Computed values

* Ba<sub>2</sub>CuAg (R3m): DFT-HSE06 (remark: without LO-TO splitting) top zone-centre optical mode 124 cm^-1
* NiCuBi (P4/nmm): DFT-r2SCAN (remark: metallic, and in good metals electrons carry most of the heat) K/μ 2.68, longitudinal elastic wave velocity (v<sub>l</sub>) 3.56 km/s, transverse sound velocity 1.78 km/s, mean sound speed 1.99 km/s, Debye temperature 232 K, κ<sub>L</sub>,min 0.61 W/m·K
* Ba<sub>3</sub>Al<sub>2</sub>Ge<sub>2</sub> (Immm): DFT-HSE06 calculated VBM–CBM gap 0.00 eV
* CaCu2S2 (P-3m1), Co on Cu's site, in the growth that favours it most: r2SCAN with HSE06 band edges (remark: further charges may be stable) formation energy ΔE<sub>f</sub> with the Fermi level at the center of the bandgap 0.86 eV
* Y<sub>3</sub>ScAs<sub>4</sub> (P2/c): DFT-r2SCAN 4d-projected electron count per Y site in the occupied bands 1.9, 3d-projected electron count per Sc site in the occupied bands 1.7, scandium 3d band centre (filled states only, Fermi level at zero) -2.23 eV, 4s-projected electron count per As site in the occupied bands 1.5, arsenic 4s band centre (filled states only, Fermi level at zero) -10.43 eV, 4p-projected electron count per As site in the occupied bands 4.0
* C<sub>20</sub>H<sub>40</sub>Ag<sub>2</sub>N<sub>2</sub>O<sub>6</sub>S<sub>8</sub> (P-1): r2SCAN+rVV10 electric field gradient V<sub>zz</sub> at Ag -9.64 ×10²¹ V/m², Ag quadrupolar asymmetry parameter η<sub>Q</sub> 0.61, electric field gradient V<sub>zz</sub> at N -0.27 ×10²¹ V/m², N quadrupolar asymmetry parameter η<sub>Q</sub> 0.39, magnitude of C<sub>Q</sub>(N) 0.135 MHz, frequency of the uppermost N NQR line 0.115 MHz
* NiPtS<sub>4</sub> (C2/m): r2SCAN+rVV10 unscreened intraband plasma energy 1.78 eV, lowest principal unscreened plasma frequency 1.28 eV, lowest plasmon energy 22.55 eV, solar energy absorption of an opaque layer 53 %, luminous transmittance of a 10 nm thick film 24 %, energy width ΔE of the hyperbolic window 0.00 eV
* NaYZn(SO4)3 (R3c): DFT-r2SCAN cell volume per atom 14.3 Å^3/atom
* TaV<sub>3</sub>Mo<sub>8</sub> (Cmmm): DFT-r2SCAN stiffness matrix element C<sub>44</sub> 91.7 GPa, stiffness matrix element C<sub>55</sub> 139 GPa, stiffness matrix element C<sub>66</sub> 64.8 GPa
* ScZrCu<sub>6</sub> (P4/mmm): vdW-DF3-opt1 DOS within ~0.2 eV of E<sub>F</sub> 0.885 states/eV per atom
* Sc<sub>2</sub>MgIr<sub>4</sub>Ga (P4/mmm): DFT-r2SCAN DOS at the Fermi level 0.31 per eV per atom
* Ba<sub>2</sub>GeO<sub>4</sub> (Ama2): DFT-r2SCAN (remark: without LO-TO splitting) top zone-centre optical mode 742 cm^-1
* MoAl<sub>5</sub> (P6<sub>3</sub>22), holes in the valence band: HSE06 with spin–orbit coupling thermopower S with 1e+21 carriers/cm³ at 600 K 3 μV/K
* Cs₄UBr₇ (C2/m): r2SCAN+U cell volume per atom 46.0 Å^3/atom
* moissanite-6H (SiC), +2.4% biaxial strain in the (0001) plane, other dimensions held: evGW0@PBEsol calculated smallest valence-to-conduction band gap at the same k-point 4.119 eV [measured: unstrained SiC (3C, F-43m): smallest direct gap 6.0 eV (298 K)]
* Sn-In-O glass (cation ratio Sn:In = 70:30): DFT-r2SCAN (remark: a learned potential made the glass) static dielectric constant ε<sub>0</sub> 14.727